First-principles data

r2SCAN+rVV10 run on rhombohedral AuIKRb (#160) finished: ΔE_hull = 98 meV/atom, atomization energy per atom = 2.65 eV atom⁻¹, density = 4.46 g/cc, SOC-corrected formation energy = -0.851 eV atom⁻¹
DFT-r2SCAN run on orthorhombic AlF₆HgTl (#74) finished: ΔE_hull = 4 meV/atom, atomization energy per atom = 3.98 eV atom⁻¹, density = 6.74 g/cc, SOC-corrected formation energy = -2.679 eV atom⁻¹